Simulation summary

Compound	Symmetry	Functional	Remark	Result
PdCr2O6	Cmmm	r²SCAN	the magnetic order is undecided	net moment m per formula unit 2.00 μB
CoNi5Pb8Pd3Zr8	R3m	GGA-PBEsol	the magnetic order is undecided	total spin moment 1.74 μB per formula unit
Br6Cs2MgTl	Fm-3m	r²SCAN+rVV10	-	total magnetic moment per formula unit 0.00 μB
As4CdZn	P2_1/c	r²SCAN	-	total spin moment 0.00 μB/formula unit
FeNi2MgN	P4/mmm	LAK	another spin order may be lower	magnetic moment 2.93 μB per formula unit
Ni3O4Sr	Cmmm	WC	another spin order may be lower	total magnetization 2.12 μB per formula unit
IrRh	C2/m	r²SCAN	-	total spin moment 0.00 μB/formula unit
In4Sn	I4/m	GGA-PBEsol	-	total spin moment 0.00 μB/formula unit
CoAuAl	F-43m	PBEsol+SOC	not the ground state	net moment 1.46 μB/formula unit
GeLi2PbS4	I-42m	r²SCAN	-	magnetic moment 0.00 μB per formula unit
Th2S3	Pnma	vdW-DF3-opt2	-	net magnetic moment 0.00 μB per formula unit
C2CaCdO6	R32	r²SCAN	-	net magnetic moment 0.00 μB/formula unit